DFT results

We ran r2SCAN on CaMnSiO5 (space group C2/c) and found that its total magnetic moment per formula unit is 0.00 μB.

We ran r2SCAN on Sc₃O₄ (space group Cmmm) and found that its total magnetic moment per formula unit is 0.00 μB.

We ran r2SCAN+U on V₄HfLu₃O₁₂ (space group P2₁/m) (remark: the magnetic order is undecided) and found that its total magnetic moment per formula unit is 5.0 μB.

We ran LDA on Pu3Ga (space group Pm-3m) (remark: not the ground state) and found that its total magnetic moment per formula unit is 15.36 μB.

When Sn₂Ca₅ (space group Cccm) is calculated with r2SCAN, the total magnetic moment per formula unit is 0.00 μB.

When NiCa₂PoO₆ (space group P2₁/c) is calculated with r2SCAN+U, the total magnetic moment per formula unit is 0.00 μB.

When Ca6ScPt3 (space group P63mc) is calculated with PBE, the total magnetic moment per formula unit is 0.00 μB.

When Cu₃MnNa₄F₁₂ (space group Im3̄m) is calculated with PBE+U (remark: another spin order may be lower), the total magnetic moment per formula unit is 2.0 μB.

When NiTiGe (space group Pnma) is calculated with r2SCAN, the total magnetic moment per formula unit is 0.00 μB.

When Zn₂CaAs₂ (space group P3̄m1) is calculated with r2SCAN, the total magnetic moment per formula unit is 0.00 μB.

When Al₂Mn (space group P6/mmm) is calculated with PBEsol+SOC (remark: not the ground state), the total magnetic moment per formula unit is 2.14 μB.

We ran r2SCAN+rVV10 on Cd₁₀Mg₄SiTe₁₆ (space group I4̄2m) and found that its total magnetic moment per formula unit is 0.00 μB.